Calculated properties

Calculations on Sr<sub>2</sub>ScO<sub>3</sub>F [P4/nmm, tetragonal] with r2SCAN yield a unit cell volume (14 atoms) of 210.6 Å³ and a volume per atom of 15.04 Å³. Calculations on MgZn<sub>3</sub>S<sub>3</sub>Se [R3m, rhombohedral] with PBE yield a unit cell volume (hexagonal axes) of 521.7 Å³ and a number of atoms in the cell of 24. Calculations on RbBaTaO<sub>4</sub> [P2<sub>1</sub>/m, monoclinic] with r2SCAN+rVV10 yield a unit cell volume (14 atoms) of 351.0 Å³. With MACE-MPA-0 (machine-learned potential), we obtain for Ca2MgSnN [P4/mmm] a unit cell volume of 108.0 Å³, a number of formula units Z of 1 and a volume per atom of 21.61 Å³. Calculations on GaSb with PBEsol yield a unit cell volume (Z = 4) of 228.4 Å³. With PBE, we obtain for ordered Sr<sub>0.25</sub>Ca<sub>0.75</sub> [Pm-3m, cubic] a unit cell volume (4 atoms) of 180.6 Å³ and a volume per atom of 45.16 Å³. With PBE, we obtain for Sm<sub>5</sub>Rh<sub>7</sub>CoSn<sub>15</sub> [Pm, monoclinic] a unit cell volume of 608.4 Å³ and a number of formula units Z of 1. With PBE+D3, we obtain for CsCl-type LaAg a unit cell volume of 53.44 Å³, a number of formula units Z of 1 and a volume per atom of 26.72 Å³.